First-principles data

formula	symmetry	system	method	remark	result
Cd6Co	R-3	-	DFT (r2SCAN)	doubtful: the cell isn't fully relaxed	DOS within ~0.2 eV of EF 0.418 states/eV per atom; spin polarization P close to the Fermi level -38.17 %; highest spin magnetic moment among all atomic sites 1.847 μ_B
Ag6TeO6	R-3	at 300 K	DFT (r2SCAN)	-	median mean free path (MFP) of heat-conducting phonons 1.6 nm; median group velocity of heat-carrying phonons 1.7 km/s; τ_median of heat-conducting phonons 0.99 ps
SrAg2S2	I41/amd	-	LAK	-	CBM effective mass 0.30 m0
rhombohedral BaTiO3(11-20)/Mg2NF(001)	-	-	r2SCAN+rVV10 with HSE06 band edges	-	VBO (film relative to the substrate) -2.19 eV; CBO (film relative to the substrate) -2.20 eV
rock salt ZrN	Fm-3m	-	DFT (r2SCAN)	-	electrical resistivity due to phonon scattering at 300 K in the direction of highest conductivity (r²SCAN plus any spin-orbit coupling correction) 14.45 μΩ-cm
spinel Ni2GeO4	-	start: r²SCAN	G0W0 from r2SCAN	-	fundamental gap from single-shot GW on top of r²SCAN 3.65 eV; minimum spin-conserving direct band gap (r2SCAN+G0W0) 3.65 eV; exchange splitting of the conduction band minimum from G0W0 on top of r2SCAN 0.00 eV; quasiparticle spin splitting of the VB edge in r²SCAN-based G_0W_0 0.00 eV
Cs2BaCeSe4	P2/m	-	r2SCAN+rVV10	-	formation energy relative to the convex hull 30 meV per atom; E_coh per atom 4.25 eV atom⁻¹; crystallographic density Dx 4.85 g/cm^3
amorphous Ti56Ta44 oxide	-	-	r2SCAN+rVV10	a learned potential made the glass	harmonic heat capacity at 500 K 0.496 kJ/(kg K); harmonic heat capacity at 600 K 0.515 kJ/(kg K)
Ba5Au4In	P4/mmm	-	DFT (r2SCAN)	-	single-crystal elastic constant C11 54.1 GPa; single-crystal elastic constant C12 21.8 GPa; single-crystal elastic constant C13 24.1 GPa; single-crystal elastic constant C33 51.7 GPa; single-crystal elastic constant C44 14.3 GPa; single-crystal elastic constant C66 15.9 GPa
RbNaMg2Sb2	P4mm	-	r2SCAN+rVV10	-	formation energy relative to the convex hull 28 meV per atom; E_coh per atom 2.53 eV atom⁻¹; crystallographic density Dx 3.55 g/cm^3; heat of formation with spin-orbit effects included -0.661 eV atom⁻¹
CuAg2Au9	P4/mmm	-	DFT (r2SCAN)	-	maximum ρλ over the transport axes 10.3 ×10⁻¹⁶ Ω m²
alpha-quartz SiO2	P3221	Mg on Si's site next to Sn on Si's site	hybrid DFT (HSE06)	the host may rearrange around Mg_Si–Sn_Si(+2); the host may rearrange around Mg_Si–Sn_Si(0)	ε(0/+2) − Ev 0.22 eV; Ec − ε(0/+2) 7.56 eV